First-principles data

Formula & Space group & Method & Remark & Total spin moment per formula unit [μB] \\
\hline
VTi$_2$Se$_6$ & C2/m & optB88-vdW & other calculations of this phase find no net moment & 1.22 \\
Ni3Ga2Sb4 & P-3m1 & r²SCAN+rVV10 & - & 0.00 \\
MnCs$_2$F$_4$ & Fmmm & mBJ & - & 0.00 \\
MnMoV$_6$ & P4/mmm & r²SCAN & - & 0.00 \\
ReMoSe$_4$ & P$\bar{6}$m2 & GGA-PBE & - & 0.27 \\
LiFeInWO6 & P1 & r²SCAN+U & - & 0.00 \\
MnAlSbS & R3m & DFT-LDA & not the ground state & 4.96 \\
Ti3MoCo2 & P-3m1 & r²SCAN & - & 0.45 \\
CrBr2 & C2/m & HSE & not the ground state & 4.00 \\
InNiC & P$\bar{3}$m1 & r²SCAN & - & 0.00 \\
Y2Co2Zn & Immm & GGA-PBEsol & the magnetic order is undecided & 0.00 \\
ZnNiAs & F$\bar{4}$3m & GGA-PBEsol & - & 0.00 \\
Lu$_5$Si$_3$B & P6$_3$/mcm & r²SCAN & - & 0.00 \\
Ag$_2$SrKTe$_4$ & I4mm & HSE & - & 0.00 \\
K$_3$Y$_2$As$_3$O$_{12}$ & Ia$\bar{3}$d & HSE & - & 0.00 \\
Ni$_2$LaB$_2$C & I4/mmm & GGA-PBEsol & - & 0.00 \\
TaRbB$_6$O$_{12}$ & P2$_1$3 & r²SCAN+rVV10 & - & 0.00 \\
ZrMnCu$_2$S$_4$ & Fmm2 & WC & - & 0.00 \\
Bi$_2$Si$_4$O$_{11}$ & P2/c & r²SCAN & - & 0.00 \\
Th2Tc2Ga & Immm & r²SCAN & - & 0.00 \\
Bi$_6$TeO$_{12}$ & R$\bar{3}$ & r²SCANh & - & 0.00 \\
antiperovskite PtMn$_3$N & - & BEEF-vdW & not the ground state & 10.18 \\
Bi$_3$Te$_4$ & R$\bar{3}$m & r²SCAN+rVV10 & - & 0.00 \\
MgRh2Al & P4/mmm & r²SCAN & - & 0.00 \\
HfAlAgSe$_4$ & P4$_1$22 & HSE & - & 0.00 \\
Mo2Re3O2N8H5 & Cm & r²SCAN+rVV10 & - & 0.00 \\
GaFe$_6$Sb$_3$ & P6$_3$/m & r²SCAN & - & 16.41 \\
Pt$_2$AgO$_4$ & R$\bar{3}$m & r²SCAN & - & 0.00 \\
KSbCrO3 & Imm2 & GGA-PBEsol & another spin order may be lower & 2.84 \\
Y$_4$AsP$_2$ & R$\bar{3}$m & r²SCAN & - & 0.00 \\
NiO & Fm-3m & GGA-PBE & not the ground state; doubtful & 1.48 \\
GaSc$_3$ & P6$_3$/mmc & r²SCAN & - & 1.8 \\